monoclinic Ti-V-Au compound Ti3VAu2 [Cm] by PBEsol -> unit cell volume 190.3 Å³, number of formula units Z 2
Li5La3 [P4/mmm] by r²SCAN -> volume of the conventional unit cell (Z = 1) 216.7 Å³
rhombohedral GaBSb2 [R3m] by LDA -> unit cell volume (hexagonal axes) 269.8 Å³, number of atoms in the cell 12
alpha-PbO2-type SnO2 [Pbcn] by rev-vdW-DF2 -> cell volume 149.5 Å³, number of formula units Z 4
In2GaPAs2 [P3m1] by PBEsol -> unit cell volume 152.7 Å³, number of atoms in the cell 6, volume per atom 25.45 Å³
orthorhombic HfNbO4 (hafnium niobium oxide) [Cmmm] by r2SCAN+rVV10 -> unit cell volume 146.4 Å³, number of atoms in the cell 12, volume per atom 12.20 Å³
NaNbF6 [R-3] by r²SCAN -> cell volume (hexagonal axes) 397.0 Å³, number of formula units Z 3, volume per atom 16.54 Å³
monoclinic Cs6B2SO5 [Pm] by MACE-MPA-0 (machine-learned potential) -> volume of the conventional unit cell (Z = 1) 472.5 Å³
cubic LiPaF6 (lithium protactinium fluoride) [Fm-3m] by r²SCAN -> conventional cell volume (32 atoms) 558.4 Å³
A15 trichromium silicide by r²SCAN -> cell volume V 91.68 Å³, number of formula units Z 2
tetragonal Cr-Rh compound CrRh8 [I4/mmm] by r²SCAN -> cell volume (Z = 2) 245.7 Å³
hexagonal Cs2ZrTi3O9 (cesium zirconium titanium oxide) [P6_3/m] by r²SCAN -> conventional cell volume 534.9 Å³, number of atoms in the cell 30, volume per atom 17.83 Å³
tetragonal MgZn2O3 (magnesium zinc oxide) [I-4m2] by rigid-ion Morse (force field) -> cell volume (12 atoms) 141.7 Å³
monoclinic Fe2W3O12 (iron tungsten oxide) [Pm] by r2SCAN+U -> volume of the unit cell (Z = 1) 340.9 Å³
monoclinic Cs2Ca3I8 (cesium calcium iodide) [C2/m] by r2SCAN+rVV10 -> unit cell volume (26 atoms) 1280 Å³
cubic Cs2Te (cesium telluride) [Fm-3m] by PET-MAD-S 1.6 (machine-learned potential) -> unit-cell volume (Z = 4) 711.5 Å³, volume per atom 59.30 Å³
trigonal LaIrRhO6 (lanthanum iridium rhodium oxide) [P312] by PBEsol (remark: not the ground state) -> unit cell volume 119.8 Å³, number of atoms in the cell 9, volume per atom 13.31 Å³
Tl3SeBr [Pnma] by r²SCAN -> cell volume 672.2 Å³, number of formula units Z 4
monoclinic Pt11InGe24 (platinum indium germanide) [P2/m] by r²SCAN -> conventional cell volume (Z = 1) 658.4 Å³
tetragonal Nb3S2 (niobium sulfide) [I4/mmm] by r²SCAN -> cell volume 181.2 Å³, number of formula units Z 2, volume per atom 18.12 Å³
triclinic In2MoO5 (indium molybdenum oxide) [P1] by r2SCAN+U -> unit-cell volume 798.7 Å³, number of atoms in the cell 64, volume per atom 12.48 Å³
tetragonal Na2InGaSe4 (sodium indium gallium selenide) [I-4] by N12-SX -> volume of the conventional unit cell 457.2 Å³, number of formula units Z 2
FePdPt14 [Amm2] by r²SCAN -> unit cell volume (32 atoms) 485.4 Å³
monoclinic TiHfMoSi6 (titanium hafnium molybdenum silicide) [P2] by PBEsol -> unit cell volume 128.0 Å³, number of formula units Z 1